{"compound": "TaSiC2", "space_group": "P3m1, No. 156", "system": "In_Ta defect (site 2 of 4), In doping level: 8.33%", "method": "DFT (r2SCAN)", "density of states within about 0.4 eV of the Fermi level [states/eV per atom]": 0.213}
{"compound": "CuTaW2", "space_group": "P4mm", "method": "DFT (r2SCAN)", "elastic constant C13 [GPa]": 184.2, "elastic constant C33 [GPa]": 354.1, "elastic constant C44 [GPa]": 110.0, "Drude plasma energy (mean over directions) [eV]": 3.579, "Drude plasma energy (in the basal plane) [eV]": 3.521, "Drude plasma energy (along c) [eV]": 3.694}
{"compound": "AlGa2P3", "space_group": "Cc", "method": "DFT (LDA)", "lowest optical phonon at the zone centre (negative if imaginary) [cm⁻¹]": 82.21}
{"compound": "MoNbAgO6", "space_group": "Ima2, No. 46", "method": "DFT (r2SCAN)", "calculated band gap [eV]": 2.48}
{"compound": "Re4ZrY (0001) surface", "space_group": "P-3m1, No. 164", "method": "DFT-PBE", "surface energy [J/m²]": 2.10}
{"compound": "CdCuKS2", "space_group": "I-4m2, No. 119", "method": "DFT (r2SCAN)", "electronic permittivity": 5.05, "lowest optical vibration [cm⁻¹]": -30, "highest vibration at Γ, with the longitudinal shift [cm⁻¹]": 285}
{"compound": "ordered Hf0.5Zr0.5Se0.5S2.5", "space_group": "Pm, No. 6", "method": "r²SCAN+rVV10", "density-of-states mass of the electrons [mₑ]": 1.16, "electron mass in the lightest direction [mₑ]": 0.09, "electrons' distance to the next band at their edge [eV]": 0.64, "density-of-states mass of the holes [mₑ]": 2.65, "hole mass in the lightest direction [mₑ]": 0.57, "holes' distance to the next band at their edge [eV]": 0.39}
{"compound": "K2Na2BeP2", "space_group": "R-3m", "method": "HSEsol", "formation energy [eV per atom]": -0.40}
{"compound": "Sc2GaAlN4", "space_group": "P4/mmm", "method": "PET-OMat-S+D3(BJ) (machine-learned potential)", "elastic constant C44 [GPa]": 157.7, "Poisson's ratio (Hill average)": 0.203, "longitudinal speed of sound in a polycrystal [km/s]": 9.203, "transverse speed of sound in a polycrystal [km/s]": 5.618, "elastic Debye temperature [K]": 850.4}
{"compound": "TcCaO4", "space_group": "I4_1/a, No. 88", "method": "DFT (r2SCAN)", "largest atomic moment [μB]": 0.41, "magnetisation [T]": 0.00, "lead of parallel spins over the best other order [meV per magnetic atom]": -12.3}
{"compound": "HfZrNb2N4", "space_group": "I-4m2", "method": "DFT (r2SCAN)", "formation energy [eV per atom]": -1.51}
{"compound": "Lu3CoGa5", "space_group": "P-62m", "system": "interstitial H", "method": "DFT (r2SCAN)", "binding energy of one added H atom [eV]": 0.19, "volume that one added H atom takes up [Å³]": 1.2, "change of the cell's net moment with one H atom added [μB]": 0.00}